With r2SCAN meta-GGA, we obtain for magnesium metagermanate ilmenite a highest hole effective mass in any crystal direction of 4.86 m₀, an energy separation between the highest and second-highest valence bands at the VBM k-point of 0.12 eV, a minimum CB to CB+1 separation ΔE_min around the CBM of 2.90 eV, a smallest separation ΔE_min to the next band for near-edge hole states of 0.01 eV, an absolute CBM offset between spin channels of 0.00 eV and a magnitude of the exchange splitting of the valence band edge of 0.00 eV. Calculations on RbAu in Cmcm with r2SCAN+rVV10 yield a highest hole effective mass in any crystal direction of 0.74 m₀, an energy separation between the highest and second-highest valence bands at the VBM k-point of 2.57 eV, a minimum CB to CB+1 separation ΔE_min around the CBM of 1.58 eV and a smallest separation ΔE_min to the next band for near-edge hole states of 2.36 eV. With r2SCAN meta-GGA, we obtain for Cd5Se4I2 in P-4m2 a highest hole effective mass in any crystal direction of 2.39 m₀, an energy separation between the highest and second-highest valence bands at the VBM k-point of 0.00 eV, a minimum CB to CB+1 separation ΔE_min around the CBM of 1.06 eV, a smallest separation ΔE_min to the next band for near-edge hole states of 0.00 eV and an average in-plane electron effective mass (r2SCAN) of 0.16 m₀. With r2SCAN meta-GGA, we obtain for LiBiS2 in R-3m a highest hole effective mass in any crystal direction of 1.48 m₀, an energy separation between the highest and second-highest valence bands at the VBM k-point of 1.12 eV, a minimum CB to CB+1 separation ΔE_min around the CBM of 0.93 eV, a smallest separation ΔE_min to the next band for near-edge hole states of 0.96 eV, an absolute CBM offset between spin channels of 0.00 eV and a magnitude of the exchange splitting of the valence band edge of 0.00 eV.